Compound	Symmetry	Theory	Theoretical band gap, with any spin-orbit shift, less the depth of the self-trapped hole's level [eV]
BaF4O2Te	P1, No. 1	derived from HSE06, and from the study of self-trapping (r2SCAN, with the carrier's self-interaction removed), with any spin-orbit correction	1.87